First-principles data

According to r2SCAN with HSE06 band edges, a nitrogen-for-oxygen substitution (NO) in Lu2Ti4O11 (No. 15) (at (0, 0.68, 0.25), Wyckoff 4e, for the growth condition that minimizes the defect's E_f) (remark: further charges may be stable) has a defect formation energy of the +3 charge state for EF at the valence band edge of -2.45 eV, a defect formation energy of the +2 charge state for EF at the valence band edge of -0.98 eV, a defect formation energy of the +1 charge state for EF at the valence band edge of 0.79 eV, a defect formation energy of the 0 charge state for EF at the valence band edge of 2.53 eV and a defect formation energy of the -1 charge state for EF at the valence band edge of 4.23 eV.

At the r2SCAN with HSE06 band edges level, an arsenic-for-germanium substitution (AsGe) in ordered Sr0.5Ca1.5Ge (No. 26) (2b site (0.5, 0.15, 0.28), under growth conditions most favorable to the defect) shows a defect formation energy of the +1 charge state for EF at the valence band edge of -0.52 eV and a defect formation energy of the 0 charge state for EF at the valence band edge of 0.29 eV.

At the r2SCAN with HSE06 band edges level, O vacancy in In2Ge2O7 (Fd-3m) (site 48f at 0.42 0.12 0.12, in the growth that favours it most) (remark: further charges may be stable) shows a defect formation energy of the +2 charge state for EF at the valence band edge of -4.63 eV, a defect formation energy of the +1 charge state for EF at the valence band edge of -1.57 eV and a defect formation energy of the 0 charge state for EF at the valence band edge of 1.51 eV.

According to r2SCAN with HSE06 band edges, As vacancy in AgPbAsS3 (P21/c) (in the growth that favours it most) has a defect formation energy of the +2 charge state for EF at the valence band edge of -0.17 eV, a defect formation energy of the +1 charge state for EF at the valence band edge of -0.02 eV, a defect formation energy of the 0 charge state for EF at the valence band edge of 1.30 eV, a defect formation energy of the -1 charge state for EF at the valence band edge of 2.22 eV and a defect formation energy of the -3 charge state for EF at the valence band edge of 4.70 eV.

At the r2SCAN with HSE06 band edges level, an interstitial hydrogen atom (H_{i}) in GaAl2P3 (No. 9) (growth conditions most conducive to defect formation) shows a defect formation energy of the +1 charge state for EF at the valence band edge of 0.94 eV, a defect formation energy of the 0 charge state for EF at the valence band edge of 2.97 eV and a defect formation energy of the -1 charge state for EF at the valence band edge of 3.51 eV.

According to r2SCAN with HSE06 band edges, Cd vacancy in CsRb2CdH5 (I4/mcm) (in equilibrium with the phases into which the crystal would decompose) has a defect formation energy of the +2 charge state for EF at the valence band edge of -1.84 eV, a defect formation energy of the +1 charge state for EF at the valence band edge of -0.10 eV, a defect formation energy of the 0 charge state for EF at the valence band edge of 1.38 eV and a defect formation energy of the -2 charge state for EF at the valence band edge of 7.31 eV.

At the r2SCAN+rVV10 with HSE06 band edges level, an oxygen-site vacancy (VO) in Te2O3F2 (No. 2) (Wyckoff position 2i (0.39, 0.15, 0.07), at the chemical potential limit that most favours the defect) (remark: further charges may be stable) shows a defect formation energy of the +2 charge state for EF at the valence band edge of -3.16 eV, a defect formation energy of the +1 charge state for EF at the valence band edge of -0.34 eV, a defect formation energy of the 0 charge state for EF at the valence band edge of 1.28 eV, a defect formation energy of the -1 charge state for EF at the valence band edge of 5.04 eV and a defect formation energy of the -2 charge state for EF at the valence band edge of 7.96 eV.

According to r2SCAN+rVV10 with HSE06 band edges, a magnesium-for-aluminum substitution (MgAl) in BaAl2Te4 (No. 125) (Wyckoff 2d, x = 0.75, y = 0.25, z = 0.5, most favourable chemical potentials for this defect) (remark: further charges may be stable) has a defect formation energy of the 0 charge state for EF at the valence band edge of 1.02 eV and a defect formation energy of the -1 charge state for EF at the valence band edge of 1.40 eV.

At the r2SCAN+rVV10 with HSE06 band edges level, an oxygen-for-bromine substitution (OBr) in hexagonal cesium cadmium bromide (growth conditions most conducive to defect formation) shows a defect formation energy of the +1 charge state for EF at the valence band edge of 0.56 eV, a defect formation energy of the 0 charge state for EF at the valence band edge of 2.03 eV and a defect formation energy of the -1 charge state for EF at the valence band edge of 3.95 eV.

According to r2SCAN with HSE06 band edges, Ho on Cd's site in Cu2CdGeSe3S (Cm) (in the growth that favours it most) has a defect formation energy of the +1 charge state for EF at the valence band edge of 0.79 eV, a defect formation energy of the 0 charge state for EF at the valence band edge of 1.80 eV and a defect formation energy of the -1 charge state for EF at the valence band edge of 3.44 eV.

At the r2SCAN with HSE06 band edges level, nitrogen on the tungsten site (NW) in YWN3 (No. 15) (growth conditions most conducive to defect formation) shows a defect formation energy of the +2 charge state for EF at the valence band edge of 4.98 eV, a defect formation energy of the 0 charge state for EF at the valence band edge of 7.02 eV and a defect formation energy of the -1 charge state for EF at the valence band edge of 8.25 eV.

At the r2SCAN+rVV10 with HSE06 band edges level, an aluminum-site vacancy (VAl) in defect chalcopyrite CdAl2Te4 (No. 82) (2b site (0, 0, 0.5), under growth conditions most favorable to the defect) (remark: further charges may be stable) shows a defect formation energy of the -3 charge state for EF at the valence band edge of 5.90 eV.